First-principles data

crystal  symmetry  functional  result
AlZnLa3S7  P63  r2SCAN  electric field gradient Vzz at La 9.11 ×10²¹ V/m²; La quadrupolar asymmetry parameter ηQ 0.80; size of the La NMR quadrupolar coupling CQ 45.4 MHz; maximum lanthanum nuclear quadrupole resonance (NQR) frequency 9.07 MHz; electric field gradient Vzz at Zn 16.2 ×10²¹ V/m²; Zn quadrupolar asymmetry parameter ηQ 0.00
TiRhMnSe4  Cm  r2SCAN  electric field gradient Vzz at Ti -2.59 ×10²¹ V/m²; Ti quadrupolar asymmetry parameter ηQ 0.00; size of the Ti NMR quadrupolar coupling CQ 15.5 MHz; maximum titanium nuclear quadrupole resonance (NQR) frequency 3.31 MHz
Pt2RuLa4  Pbam  r2SCAN  electric field gradient Vzz at Ru -5.43 ×10²¹ V/m²; Ru quadrupolar asymmetry parameter ηQ 0.69; size of the Ru NMR quadrupolar coupling CQ 60.4 MHz; maximum ruthenium nuclear quadrupole resonance (NQR) frequency 16.8 MHz
CaZnMn3Si5O15  P-1  r2SCAN+U  electric field gradient Vzz at Ca -3.01 ×10²¹ V/m²; Ca quadrupolar asymmetry parameter ηQ 0.58; size of the Ca NMR quadrupolar coupling CQ 2.97 MHz; maximum calcium nuclear quadrupole resonance (NQR) frequency 0.613 MHz; electric field gradient Vzz at Zn 9.12 ×10²¹ V/m²; Zn quadrupolar asymmetry parameter ηQ 0.49
RhFe2Zr8  C2/m  r2SCAN  electric field gradient Vzz at Fe 7.03 ×10²¹ V/m²; Fe quadrupolar asymmetry parameter ηQ 0.17; electric field gradient Vzz at Rh 2.47 ×10²¹ V/m²; Rh quadrupolar asymmetry parameter ηQ 0.81
Pd2BaS3  P41212  r2SCAN  electric field gradient Vzz at Ba -3.72 ×10²¹ V/m²; Ba quadrupolar asymmetry parameter ηQ 0.96; size of the Ba NMR quadrupolar coupling CQ 21.2 MHz; maximum barium nuclear quadrupole resonance (NQR) frequency 12.1 MHz
Al12Co  Im-3  r2SCAN  electric field gradient Vzz at Co 0.00 ×10²¹ V/m²; electric field gradient Vzz at Al 0.70 ×10²¹ V/m²; Al quadrupolar asymmetry parameter ηQ 0.16; size of the Al NMR quadrupolar coupling CQ 2.49 MHz; maximum aluminum nuclear quadrupole resonance (NQR) frequency 0.742 MHz
RaFr2P2O6  R-3m  r2SCAN  electric field gradient Vzz at Fr 20.1 ×10²¹ V/m²; Fr quadrupolar asymmetry parameter ηQ 0.00; electric field gradient Vzz at Ra 11.8 ×10²¹ V/m²; Ra quadrupolar asymmetry parameter ηQ 0.00; electric field gradient Vzz at P -0.66 ×10²¹ V/m²; P quadrupolar asymmetry parameter ηQ 0.00
double perovskite NbInCa2O6  -  r2SCAN  electric field gradient Vzz at Ca -2.49 ×10²¹ V/m²; Ca quadrupolar asymmetry parameter ηQ 0.41; size of the Ca NMR quadrupolar coupling CQ 2.46 MHz; maximum calcium nuclear quadrupole resonance (NQR) frequency 0.517 MHz; electric field gradient Vzz at In -2.01 ×10²¹ V/m²; In quadrupolar asymmetry parameter ηQ 0.94
Al4NiMn3  Pmmm  r2SCAN  electric field gradient Vzz at Ni 4.64 ×10²¹ V/m²; Ni quadrupolar asymmetry parameter ηQ 0.16; size of the Ni NMR quadrupolar coupling CQ 18.2 MHz; maximum nickel nuclear quadrupole resonance (NQR) frequency 9.12 MHz
Cd2TlKCl6  C2/c  r2SCAN+rVV10  electric field gradient Vzz at Cd -9.35 ×10²¹ V/m²; Cd quadrupolar asymmetry parameter ηQ 0.82
KSeBr3  P21/m  r2SCAN+rVV10  electric field gradient Vzz at K 0.93 ×10²¹ V/m²; K quadrupolar asymmetry parameter ηQ 0.42; size of the K NMR quadrupolar coupling CQ 1.36 MHz; maximum potassium nuclear quadrupole resonance (NQR) frequency 0.698 MHz; electric field gradient Vzz at Se -93.4 ×10²¹ V/m²; Se quadrupolar asymmetry parameter ηQ 0.05
TiPO4F  C2/c  r2SCAN  electric field gradient Vzz at F 9.64 ×10²¹ V/m²; F quadrupolar asymmetry parameter ηQ 0.27
Ti4As3  I-43d  r2SCAN  electric field gradient Vzz at Ti 1.54 ×10²¹ V/m²; Ti quadrupolar asymmetry parameter ηQ 0.00; size of the Ti NMR quadrupolar coupling CQ 9.20 MHz; maximum titanium nuclear quadrupole resonance (NQR) frequency 1.97 MHz; electric field gradient Vzz at As 5.34 ×10²¹ V/m²; As quadrupolar asymmetry parameter ηQ 0.00
Li4Pt2AlGe  P-4m2  r2SCAN  electric field gradient Vzz at Al -0.13 ×10²¹ V/m²; Al quadrupolar asymmetry parameter ηQ 0.00; size of the Al NMR quadrupolar coupling CQ 0.447 MHz; maximum aluminum nuclear quadrupole resonance (NQR) frequency 0.134 MHz; electric field gradient Vzz at Ge 1.20 ×10²¹ V/m²; Ge quadrupolar asymmetry parameter ηQ 0.00
La4P2Se  R-3m  r2SCAN+rVV10  electric field gradient Vzz at P 0.34 ×10²¹ V/m²; P quadrupolar asymmetry parameter ηQ 0.00; electric field gradient Vzz at Se -0.58 ×10²¹ V/m²; Se quadrupolar asymmetry parameter ηQ 0.00
ZnNa2Ge2Se6  I4/mcm  r2SCAN+rVV10  electric field gradient Vzz at Na 1.02 ×10²¹ V/m²; Na quadrupolar asymmetry parameter ηQ 0.00; size of the Na NMR quadrupolar coupling CQ 2.56 MHz; maximum sodium nuclear quadrupole resonance (NQR) frequency 1.28 MHz; electric field gradient Vzz at Zn -1.17 ×10²¹ V/m²; Zn quadrupolar asymmetry parameter ηQ 0.00
Mg6IrIn2  P-62m  r2SCAN  electric field gradient Vzz at In 12.4 ×10²¹ V/m²; In quadrupolar asymmetry parameter ηQ 0.00; size of the In NMR quadrupolar coupling CQ 231 MHz; maximum indium nuclear quadrupole resonance (NQR) frequency 38.4 MHz
cubic AlF3  -  r2SCAN  electric field gradient Vzz at Al 0.00 ×10²¹ V/m²; electric field gradient Vzz at F 12.8 ×10²¹ V/m²; F quadrupolar asymmetry parameter ηQ 0.00
Ta3ZrCa3N8  R-3m  r2SCAN  electric field gradient Vzz at Ca -2.97 ×10²¹ V/m²; Ca quadrupolar asymmetry parameter ηQ 0.27; size of the Ca NMR quadrupolar coupling CQ 2.93 MHz; maximum calcium nuclear quadrupole resonance (NQR) frequency 0.623 MHz; electric field gradient Vzz at Zr 3.39 ×10²¹ V/m²; Zr quadrupolar asymmetry parameter ηQ 0.00
Mn4Hf3Si4  Immm  r2SCAN  electric field gradient Vzz at Mn -3.57 ×10²¹ V/m²; Mn quadrupolar asymmetry parameter ηQ 0.05; size of the Mn NMR quadrupolar coupling CQ 28.5 MHz; maximum manganese nuclear quadrupole resonance (NQR) frequency 8.54 MHz
NaK5P2  P63/mmc  r2SCAN+rVV10  electric field gradient Vzz at Na -4.39 ×10²¹ V/m²; Na quadrupolar asymmetry parameter ηQ 0.00; size of the Na NMR quadrupolar coupling CQ 11.0 MHz; maximum sodium nuclear quadrupole resonance (NQR) frequency 5.52 MHz; electric field gradient Vzz at P 0.94 ×10²¹ V/m²; P quadrupolar asymmetry parameter ηQ 0.00
AgCaF5  P-1  r2SCAN  electric field gradient Vzz at Ca 1.89 ×10²¹ V/m²; Ca quadrupolar asymmetry parameter ηQ 0.57; size of the Ca NMR quadrupolar coupling CQ 1.87 MHz; maximum calcium nuclear quadrupole resonance (NQR) frequency 0.386 MHz
Sc4ZrAl  Cmmm  r2SCAN  electric field gradient Vzz at Zr 4.20 ×10²¹ V/m²; Zr quadrupolar asymmetry parameter ηQ 0.40; size of the Zr NMR quadrupolar coupling CQ 17.9 MHz; maximum zirconium nuclear quadrupole resonance (NQR) frequency 5.20 MHz; electric field gradient Vzz at Al 0.66 ×10²¹ V/m²; Al quadrupolar asymmetry parameter ηQ 0.81